First-principles data

Formula & Symmetry & Method & Result \\
\hline
Y₂Fe₂O₅ & P4₂/m, No. 84 & PET-OMat-S (machine-learned potential) & unit cell volume (18 atoms) 230.9 Å³ \\
Yb₃LuNiCu₃Sn₄ & Pmc2₁, No. 26 & DFT (r2SCAN) & unit-cell volume 496.6 Å³; number of formula units Z 2 \\
Sc8Si4TeSe3 & R-3m & r2SCAN+SOC & unit cell volume (hexagonal axes) 1023 Å³; number of atoms in the cell 48; volume per atom 21.31 Å³ \\
MgCd₂ZnTe₄ & P3m1, No. 156 & DFT-PBEsol & volume of the unit cell 259.6 Å³; number of formula units Z 1 \\
marcasite-type RuP₂ & - & HSE06+D3 & unit-cell volume (Z = 2) 82.86 Å³ \\
LaSeCl & Pnma & r2SCAN+D3 & unit cell volume 300.7 Å³; number of formula units Z 4; volume per atom 25.06 Å³ \\
SrMg2Sn & P4/nmm & DFT (r2SCAN) & conventional cell volume (Z = 2) 238.5 Å³ \\
MgZr₃C & Pm3̄m, No. 221 & TM & cell volume (5 atoms) 95.85 Å³ \\
δ′-LiAl₃ & - & DFT-PBEsol & unit-cell volume 64.07 Å³; number of atoms in the cell 4; volume per atom 16.02 Å³ \\
SrHgO₂ & P6₃/mmc, No. 194 & DFT-PBEsol & cell volume V 158.9 Å³; number of atoms in the cell 8; volume per atom 19.87 Å³ \\
Ti₄Si₃Ge & Cm, No. 8 & DFT (r2SCAN) & cell volume V (16 atoms) 240.7 Å³ \\
Na3OBr & Pm-3m & PW91 & unit cell volume (5 atoms) 98.71 Å³ \\